DFT results

Compound	Space group	Case	Method	Remark	Result
Ge3Te2Se	No. 59	electron carriers	r2SCAN + spin-orbit coupling	The undoped crystal's own electrons and holes change the coefficient by 10 μV/K or more up to 10¹⁸ per cm³ at 300 K, up to 10¹⁹ at 600 K and up to 10²⁰ at 900 K, and the second set's often at heavier doping and lower temperature too. Those values, of which some even have their sign reversed, hang on the gap, and on giving electrons and holes the same relaxation time. r2SCAN usually makes a gap too narrow. HSE06 gives these bands a gap of 0.44 eV	900 K Seebeck coefficient when doped to 1e+20 carriers per cubic centimeter -280 uV/K; 900 K Seebeck coefficient when doped to 1e+21 carriers per cubic centimeter -168 uV/K
Al2BiSe4	No. 126	N(Se) center, growth conditions giving the lowest defect formation energy	r2SCAN+rVV10 with HSE06 band edges	further charges may be stable	E_form (E_F at midgap) 2.14 eV
amorphous SnO2	-	Mo(Sn) center, mean value for the sites sampled	HSE06	this method failed its lab check; a learned potential made the glass	charge-state transition level (2+/+) referenced to the VBM 2.20 eV; charge-state transition level (2+/+) under the CBM 0.11 eV
molybdenum dinitride	No. 194	-	PET-OMAD-S (machine-learned potential)	-	Tr(κ_L)/3 at 300 K 99.68 W/(m·K); in-plane (⊥ c) lattice thermal conductivity at 300 K 93.03 W/(m·K); c-axis lattice thermal conductivity at 300 K 113.0 W/(m·K); κ_l,avg (300 K, no isotope scattering) 137.7 W/(m·K)